DFT results

Within DFT-r2SCAN, AuCd2 (Fm-3m) is found to have a cell volume V of 274.9 Å³ and a number of formula units Z of 4.